{"compound": "ordered AlSb0.5As0.5", "space_group": "P-4m2", "system": "As vacancy", "method": "DFT-HSE06", "(+/-) thermodynamic transition level above the valence band edge [eV]": 0.76, "(+/-) thermodynamic transition level below the conduction band edge [eV]": 0.62}
{"compound": "SrAu10Bi", "space_group": "Pmmm", "method": "DFT-r2SCAN", "DOS at EF [per eV per atom]": 0.32}
{"compound": "tetragonal YC2", "space_group": "I4/mmm", "method": "DFT-r2SCAN", "lowest Γ-point phonon frequency excluding acoustic modes (imaginary reported as negative) [cm⁻¹]": 328.2}
{"compound": "K2Ac2PaTe6", "space_group": "C2/m", "method": "r²SCAN+rVV10", "formation energy per atom [eV/atom]": -1.53}
{"compound": "Tl3Cd2SnF9", "space_group": "P-3m1", "method": "DFT-r2SCAN", "E_above_hull [meV/atom]": 62, "atomisation energy per atom [eV/atom]": 3.49, "mass density [g/cm3]": 6.84, "formation energy with SOC [eV/atom]": -2.147}
{"compound": "Cu3VO4", "space_group": "C2/c", "method": "derived from VASP (r²SCAN) and from the RPA on formation and cohesion (on r²SCAN's orbitals)", "formation energy difference (RPA − DFT) [eV/atom]": 0.07}
{"compound": "monolayer MoSe2 on NbC(100)", "method": "r²SCAN+rVV10", "energy per unit area to separate the interface into unrelaxed slabs [J/m²]": 0.591, "interface distance d [Å]": 3.11, "contact work function [eV]": 3.73, "ΔE_vac on adding the sheet [eV]": 0.398}
{"compound": "MgAu6", "space_group": "P4/mmm", "method": "DFT-r2SCAN", "EFG Vzz (Mg) [×10²¹ V/m²]": -0.20, "asymmetry parameter η of the Mg EFG tensor": 0.00, "magnitude of the Mg quadrupole coupling constant [MHz]": 0.956, "maximum magnesium nuclear quadrupole resonance (NQR) frequency [MHz]": 0.287}
{"compound": "Sr2Ti2AsSbOF2", "space_group": "I4mm", "method": "DFT-PBEsol", "C33 [GPa]": 85.50, "C44 [GPa]": 47.47, "Poisson's ratio (Voigt–Reuss–Hill average)": 0.278, "longitudinal wave speed cL in a polycrystal [km/s]": 4.998, "polycrystalline transverse sound velocity [km/s]": 2.773, "ΘD (elastic) [K]": 350.0}
{"compound": "AgAuNb2S4", "space_group": "P-3m1", "method": "DFT-r2SCAN", "EFG Vzz (Ag) [×10²¹ V/m²]": -20.4, "asymmetry parameter η of the Ag EFG tensor": 0.00, "EFG Vzz (Nb) [×10²¹ V/m²]": -5.42, "asymmetry parameter η of the Nb EFG tensor": 0.00, "magnitude of the Nb quadrupole coupling constant [MHz]": 41.9, "maximum niobium nuclear quadrupole resonance (NQR) frequency [MHz]": 6.99}
{"compound": "Ag2Sc2GeO6", "space_group": "C2/m", "system": "temp. 300 K", "method": "DFT-r2SCAN", "size of cubic forces relative to harmonic forces in per cent for classical thermal motion": 16, "100 × τ_4ph⁻¹/τ_total⁻¹ for heat-carrying modes": 16, "tunnelling contribution as a percentage of thermal conductivity": 3}
{"compound": "Sr3Ir4Ge4", "space_group": "Immm", "method": "DFT-r2SCAN", "DOS at EF [per eV per atom]": 0.41}
{"compound": "Cr(NH3)F3", "space_group": "Aem2", "method": "DFT-HSE06", "calculated smallest direct band-gap energy Eg,dir [eV]": 5.17}
{"compound": "Rb2AgPbF6", "space_group": "Fm-3m", "method": "DFT-r2SCAN", "ε2^inter(3 eV)": 0.00, "ε2^inter(5 eV)": 0.47}
{"compound": "Ni2Pt", "space_group": "Cmcm", "method": "r²SCAN + spin-orbit coupling", "magnetic anisotropy energy density [MJ/m³]": 3.31, "E_MCA [meV per magnetic atom]": 0.38, "μ₀H_a [T]": 13, "hardness parameter κ": 3.24, "theoretical (BH)_max [kJ/m³]": 79, "spin-only saturation magnetization μ₀M_s [T]": 0.63}
{"compound": "Y4SiCSb", "space_group": "Cmcm", "method": "DFT-r2SCAN", "average Y Bader charge [e]": 1.65, "average Si Bader charge [e]": -2.28, "average C Bader charge [e]": -2.29, "average Sb Bader charge [e]": -2.01}
{"compound": "ordered Cs1.5Na0.5AgH3", "space_group": "P-3m1", "method": "DFT-r2SCAN", "EFG Vzz (Na) [×10²¹ V/m²]": -0.018, "asymmetry parameter η of the Na EFG tensor": 0.00, "magnitude of the Na quadrupole coupling constant [MHz]": 0.045, "maximum sodium nuclear quadrupole resonance (NQR) frequency [MHz]": 0.022, "EFG Vzz (Ag) [×10²¹ V/m²]": 35.0, "asymmetry parameter η of the Ag EFG tensor": 0.00}
{"compound": "YAsO3", "space_group": "R3m", "method": "DFT-r2SCAN", "largest ωLO among the polar modes [cm⁻¹]": 749}
{"compound": "Ni2RhCu", "space_group": "I4/mmm", "method": "DFT-r2SCAN", "reflectivity (450 nm) [%]": 64, "reflectivity (550 nm) [%]": 70, "reflectivity (633 nm) [%]": 71, "reflectivity (650 nm) [%]": 71}
{"compound": "Nb2NiRh", "space_group": "P4/mmm", "method": "DFT-r2SCAN", "reflectivity (450 nm) [%]": 57, "reflectivity (550 nm) [%]": 65, "reflectivity (633 nm) [%]": 68, "reflectivity (650 nm) [%]": 68}
{"compound": "GeSiS4", "space_group": "I-4", "system": "interstitial Cu", "method": "DFT-r2SCAN", "change in total magnetic moment of the cell on adding one Cu atom [Bohr magnetons]": 0.00}
{"compound": "Na3MnV3S8", "space_group": "R-3m", "method": "DFT-r2SCAN", "effective mass of electrons in the (001) plane [m₀]": 1.8, "electron effective mass me* along the c direction [m₀]": 8.6}
{"compound": "Te(10-10)/MgV2O6(001)", "method": "r²SCAN+rVV10 with HSE06 band edges", "valence band offset ΔEv (positive if lower in MgV2O6) [eV]": 3.20, "conduction band offset ΔEc (positive if lower in MgV2O6) [eV]": -0.37}
{"compound": "MnAl2Ge2", "space_group": "P-3m1", "method": "DFT-r2SCAN", "K0 [GPa]": 71}